Task: estimate the GFN1-xTB (tight binding) result for InGaP2 (P3m1).
Answer: cell volume V 96.47 Å³, number of atoms in the cell 4 and volume per atom 24.12 Å³

Q: What does r2SCAN meta-GGA give for CuAu2VTe4 (P-42m)?
A: The cell volume V is 230.2 Å³ and the number of formula units Z is 1.

Task: estimate the r2SCAN0 result for cubic Lu2O3.
Answer: cell volume V (80 atoms) 1109 Å³

Task: estimate the PBE+D3(BJ) result for monoclinic Mo2 Re1 S6 (Cm, monoclinic).
Answer: cell volume V (18 atoms) 305.8 Å³ and volume per atom 16.99 Å³

Task: estimate the rVV10 result for rhombohedral C1 O1 Te1 (R3m, rhombohedral).
Answer: cell volume V (hexagonal axes) 236.0 Å³, number of atoms in the cell 9 and volume per atom 26.23 Å³

Task: estimate the r2SCAN meta-GGA result for orthorhombic Sn5 Sr1 Zn1 (Pbam, orthorhombic).
Answer: cell volume V 863.2 Å³ and number of atoms in the cell 28

Task: estimate the MACE-MPA-0 (machine-learned potential) result for monoclinic Al3 As2 In1 P2 (Cm, monoclinic).
Answer: cell volume V 372.6 Å³, number of atoms in the cell 16 and volume per atom 23.29 Å³

Task: estimate the r2SCAN meta-GGA result for cubic Li1 Pt1 Sr2 (Fm-3m, cubic).
Answer: cell volume V 434.1 Å³, number of atoms in the cell 16 and volume per atom 27.13 Å³

Task: estimate the DFT (PBE) result for rhombohedral B6 Ba2 Mg1 O12 (R-3, rhombohedral).
Answer: cell volume V (hexagonal axes) 755.9 Å³ and number of formula units Z 3

Q: What does r2SCAN meta-GGA give for brookite TiO2?
A: The cell volume V is 257.3 Å³, the number of atoms in the cell is 24 and the volume per atom is 10.72 Å³.

Q: What does r2SCAN meta-GGA give for Nb4CrFe3 (P4/mmm) (remark: doubtful)?
A: The cell volume V is 117.4 Å³, the number of formula units Z is 1 and the volume per atom is 14.68 Å³.

Q: What does r2SCAN meta-GGA give for rhombohedral F1 K2 P3 Th2 (R3m, rhombohedral)?
A: The cell volume V (hexagonal axes) is 682.8 Å³ and the number of formula units Z is 3.

Task: estimate the r2SCAN meta-GGA result for tetragonal Co2 Hf1 Mg1 (P4/mmm, tetragonal).
Answer: cell volume V (Z = 1) 58.48 Å³

Q: What does WC give for tetragonal Ag1 Al2 Co1 (P4/mmm, tetragonal)?
A: The cell volume V is 55.33 Å³ and the number of atoms in the cell is 4.

Task: estimate the PET-MAD-S 1.6+D3(BJ) (machine-learned potential) result for wurtzite CdSe (P63mc, hexagonal).
Answer: cell volume V (4 atoms) 113.4 Å³

Task: estimate the r2SCAN+U result for Sr(VO)2(PO4)2 (Fdd2).
Answer: cell volume V 1380 Å³ and number of formula units Z 8